| Compound | Symmetry | System | Method | Remark | Result | experiment |
|---|---|---|---|---|---|---|
| BaPdGa3 | I4mm | - | DFT (r2SCAN) | - | mean Bader basin volume (Ba) 25.4 Å³; mean Bader basin volume (Pd) 23.8 Å³; mean Bader basin volume (Ga) 20.1 Å³ | - |
| ordered Sr<sub>0.2</sub>Ca<sub>0.8</sub>Se | C2/m | - | hybrid DFT (HSE06) | - | calculated least direct gap 3.56 eV; calculated band gap with spin-orbit coupling 2.83 eV; calculated least direct gap with spin-orbit coupling 3.44 eV | - |
| Sr<sub>3</sub>Ta<sub>4</sub>O<sub>12</sub>F<sub>2</sub> | R-3m | - | DFT (r2SCAN) | - | bulk over shear modulus 1.48; longitudinal sound speed 6.34 km/s; transverse sound speed 3.78 km/s; mean sound speed 4.18 km/s; Debye temperature 516 K; minimum lattice thermal conductivity 1.3 W/(m K) | - |
| TeO<sub>2</sub> | Pmc2<sub>1</sub> | - | DD-r2SCANH | - | calculated band gap 5.15 eV | TeO2 (P41212): optical gap = 3.5 eV |
| La<sub>10</sub>Sn<sub>4</sub>O<sub>3</sub> | I4/mmm | - | DFT (r2SCAN) | - | superconducting gap 0.45 meV; gap spread 30 %; London penetration depth 80 nm; coherence length 98 nm; Sommerfeld coefficient with phonon enhancement 57 mJ/(K² mol of formula units); states of both spins at Fermi level 0.84 per eV per atom | - |
| Pd<sub>8</sub>P<sub>2</sub>Te | C2/m | - | DFT (r2SCAN) | - | states at the Fermi level 0.37 per eV per atom | - |
| Ba<sub>2</sub>LaInO<sub>5</sub> | Cmc2<sub>1</sub> | - | DFT (r2SCAN) | - | strongest infrared line 201 cm-1; strongest infrared line's intensity 810 km/mol; total infrared intensity 6713 km/mol; highest polar longitudinal frequency 558 cm-1 | - |
| LaNi<sub>4</sub>As<sub>2</sub> | R-3m | - | DFT (r2SCAN) | - | field gradient Vzz (La) -5.90 ×10²¹ V/m²; field gradient's asymmetry (La) 0.00; quadrupole coupling size (La) 29.4 MHz; highest NQR line (La) 6.30 MHz; field gradient Vzz (As) -5.55 ×10²¹ V/m²; field gradient's asymmetry (As) 0.00 | - |
| RbCo<sub>2</sub>As<sub>2</sub> | I4/mmm | - | DFT (r2SCAN) | - | mean Bader basin volume (Rb) 25.3 Å³; mean Bader basin volume (Co) 12.8 Å³; mean Bader basin volume (As) 25.1 Å³ | - |
| K<sub>3</sub>In(IO<sub>3</sub>)<sub>6</sub> | P-1 | - | DFT (r2SCAN) | - | mean Bader basin volume (K) 19.5 Å³; mean Bader basin volume (In) 11.8 Å³; mean Bader basin volume (I) 16.4 Å³; mean Bader basin volume (O) 16.5 Å³ | - |
| film of In(101) on Al<sub>2</sub>O<sub>3</sub>(100) (β-gallia structure) | - | - | r2SCAN+rVV10 with HSE06 band edges | - | electron barrier 2.39 eV | - |
| LaY<sub>3</sub>Ru | Cm | - | DFT (r2SCAN) | - | shear modulus 15.8 GPa; Young's modulus 42.0 GPa; Poisson ratio 0.33; density 5.72 g/cm³; hydrostatic bulk modulus 37.7 GPa; universal anisotropy index 2.7 | - |
| Y<sub>5</sub>Ru<sub>2</sub>Pt | I4/mcm | - | DFT (r2SCAN) | - | density 7.34 g/cm³ | - |
| Ti<sub>3</sub>Ta | Fm-3m | - | r2SCAN+rVV10 | - | formation energy 0.11 eV/atom | - |
| ZrSe<sub>2</sub>I<sub>2</sub> | C2/m | - | r2SCAN+rVV10 | - | energy above hull 0.0 meV/atom; cohesive energy 3.89 eV/atom; density 5.12 g/cm³; formation energy with spin-orbit coupling -1.027 eV/atom | - |
| MgFeScO<sub>4</sub> | Imma | - | r2SCAN+U | without LO-TO splitting | highest zone-center phonon frequency 701 cm-1 | - |
| TmCo12B6 | R-3m | - | DFT (r2SCAN) | 4f moments left out | log moment slope with log volume 1.74; hydrostatic bulk modulus 222 GPa | - |
| CuAsTeSe | P3m1 | - | r2SCAN+rVV10 | - | volume 23.1 Å³/atom | - |
| Ca<sub>2</sub>YIn<sub>9</sub> | P4/mmm | - | DFT (r2SCAN) | - | resistivity times mean free path along worst axis 13.3 ×10⁻¹⁶ Ω m² | - |
| CoMn<sub>2</sub>S<sub>4</sub> | C2/m | - | DFT (r2SCAN) | - | states at the Fermi level per eV per atom of its element (Co 3d) 0.81; states at the Fermi level per eV per atom of its element (Mn 3d) 0.31; states at the Fermi level per eV per atom of its element (S 3p) 0.27 | - |
| BaPd<sub>2</sub>Ge | R-3m | - | DFT (r2SCAN) | - | electrons per atom (filled shells, Ba 5p) 6.0; band centre from the Fermi level (filled shells, Ba 5p) -13.89 eV; electrons per atom (filled shells, Pd 4d) 9.4; band centre from the Fermi level (filled shells, Pd 4d) -3.18 eV; electrons per atom (filled shells, Ge 4s) 1.5; band centre from the Fermi level (filled shells, Ge 4s) -8.89 eV | - |
| Sr<sub>3</sub>Ga<sub>2</sub>As<sub>4</sub> | C2/c | 300 K | r2SCAN+rVV10 | - | lattice thermal conductivity (a) 1.8 W/(m K); lattice thermal conductivity (b) 2.0 W/(m K); lattice thermal conductivity (c) 1.6 W/(m K) | - |
| HfGe<sub>2</sub> | P6<sub>2</sub>22 | - | DFT (r2SCAN) | metallic, and in good metals electrons carry most of the heat | bulk over shear modulus 1.34; longitudinal sound speed 4.98 km/s; transverse sound speed 3.04 km/s; mean sound speed 3.36 km/s; Debye temperature 385 K; minimum lattice thermal conductivity 0.91 W/(m K) | - |
| BaScMgSn<sub>2</sub> | I-4m2 | - | DFT (r2SCAN) | - | spin polarisation at Fermi level -10 % | - |
| ScGe | Cmcm | - | DFT (r2SCAN) | - | plasma energy 4.0 eV; root mean square Fermi speed 0.50 ×10⁶ m/s; states of both spins at Fermi level 0.47 per eV per atom; electron phonon coupling lambda 0.27; transport electron phonon coupling 0.31; phonon energy below which half of the transport coupling lies 22 meV | - |
| Ge<sub>31</sub>ReTe<sub>8</sub>Se<sub>24</sub> | R3m | - | r2SCAN+rVV10 | - | volume 24.2 Å³/atom | - |
| AgBi<sub>2</sub>F<sub>12</sub> | P-1 | - | r2SCAN+D4 | - | barrier to sliding 10.37 meV/Å² | - |
| SrAg<sub>2</sub>GeS<sub>4</sub> | I222 | - | DFT (r2SCAN) | - | formation energy -0.89 eV/atom | - |
| Ca2Pt2Ga | C2/c | - | DFT (r2SCAN) | - | plasma energy 2.5 eV; root mean square Fermi speed 0.38 ×10⁶ m/s; states of both spins at Fermi level 0.35 per eV per atom; electron phonon coupling lambda 0.31; transport electron phonon coupling 0.29; phonon energy below which half of the transport coupling lies 13 meV | - |
| Ti3Pt | Pm-3n | at 3 GPa | hybrid DFT (HSE06) | - | calculated band gap 0.00 eV | Ti3Pt (A15, Pm-3n) at ambient pressure: band gap = 0 eV (a metal, no gap) |
| AgGaSTe | I2<sub>1</sub>2<sub>1</sub>2<sub>1</sub> | - | DFT (r2SCAN) | - | calculated widest gap near the Fermi level 1.058 eV; calculated gap between filled and empty levels 1.058 eV | - |
| Na<sub>0.5</sub>Ag<sub>0.5</sub>TaO<sub>3</sub>/Ba<sub>0.5</sub>Sr<sub>0.5</sub>TiO<sub>3</sub> interface (substrate: Sr<sub>0.5</sub>Pb<sub>0.5</sub>TiO<sub>3</sub>(001)) | - | - | a dielectric-dependent hybrid + SOC | - | hole barrier from the first layer into the second 0.135 eV; calculated first layer's gap 3.52 eV; calculated second layer's gap 3.29 eV | - |